Computed values

At the MACE-MPA-0 (machine-learned potential) level, Rb2SrOsO6 [Fm-3m] shows a unit cell volume of 671.3 Å³ and a number of formula units Z of 4. According to DFT (PBEsol), SrCaHf2O6 [P4/mmm] has a volume of the conventional unit cell of 136.8 Å³, a number of formula units Z of 1 and a volume per atom of 13.68 Å³. At the DFT (r2SCAN) level, InWO [P-3] shows a cell volume V of 1217 Å³ and a number of atoms in the cell of 72. According to DFT (PBEsol), Cs2LiAgTiTe4 [P2] has a volume of the unit cell of 314.6 Å³ and a number of formula units Z of 1.